Calculations on the monoclinic Os4Al13 (71-2) surface (space group C2/m) (terminated by Os4Al13 over Os4Al13) with DFT-r2SCAN yield a tensile surface stress averaged over directions of 1.9 N/m.

Calculations on the hexagonal SnGe (10-10) surface (space group P63mc) (terminated by SnGe over SnGe) with DFT-r2SCAN yield a tensile surface stress averaged over directions of 0.4 N/m.

With DFT-r2SCAN, we obtain for the orthorhombic Sc5Ge2Te2 (100) surface (space group Cmce) (terminated by Te over 2 Sc) a tensile surface stress averaged over directions of 1.5 N/m.

Calculations on the Cu3Au-type ScPt3 (111) surface (terminated by ScPt3 over ScPt3) with DFT-r2SCAN yield a tensile surface stress averaged over directions of 2.5 N/m.

With r2SCAN+rVV10, we obtain for the monoclinic CsSbSe2 (110) surface (space group P21/c) (terminated by CsSe over SbSe) a tensile surface stress averaged over directions of 0.1 N/m.

Calculations on the orthorhombic Sr4AlRuO8 (010) surface (space group Cmmm) (terminated by 2 O over 2 Sr) with DFT-r2SCAN yield a tensile surface stress averaged over directions of 1.6 N/m.

With r2SCAN+rVV10, we obtain for the triclinic C14H13AgBF4N5 (001) surface (space group P-1) (terminated by H (out of CH) over H (out of AgH), Ag (out of AgH), C (out of CH) and C) a tensile surface stress averaged over directions of 0.2 N/m.

With DFT-r2SCAN, we obtain for the orthorhombic PuMoB4 (100) surface (space group Pbam) (terminated by B (out of PuMoB2) over B, PuMoB (out of PuMoB2) and B) a tensile surface stress averaged over directions of 0.8 N/m.

Calculations on the (001) surface of CuAl3As2Se2 (space group P-4m2) (ending in half a plane of Cu over Se) with DFT-r2SCAN yield a tensile surface stress averaged over directions of 0.0 N/m.

With DFT-r2SCAN, we obtain for the orthorhombic SrPtIn2 (001) surface (space group Cmcm) (terminated by In over SrPt) a tensile surface stress averaged over directions of 0.6 N/m.

With r2SCAN+U, we obtain for the orthorhombic MnCrO4 (011) surface (space group Cmcm) (terminated by 4 O over Cr) a tensile surface stress averaged over directions of 0.3 N/m.

Calculations on the (10-10) surface of CaCuSb (space group P63/mmc) (ending in Cu (out of CuSb) over Sb (out of CuSb) and 2 Ca) with DFT-r2SCAN yield a tensile surface stress averaged over directions of -0.3 N/m.

With DFT-r2SCAN, we obtain for the orthorhombic TbRuB2 (101) surface (space group Pnma) (terminated by Tb2Ru over 2 B) a tensile surface stress averaged over directions of 2.5 N/m.

Calculations on the monoclinic Sm2OS2 (10-2) surface (space group P21/c) (terminated by S over Sm) with DFT-r2SCAN (remark: 4f levels left out) yield a tensile surface stress averaged over directions of 1.0 N/m.

With DFT-r2SCAN, we obtain for the monoclinic Ag2SiS3 (100) surface (space group P21/c) (terminated by Ag over S) a tensile surface stress averaged over directions of -0.3 N/m.

With r2SCAN+rVV10, we obtain for the (10-10) surface of Tm6FeSb2 (space group P-62m) (ending in Tm over Sb) a tensile surface stress averaged over directions of 0.0 N/m.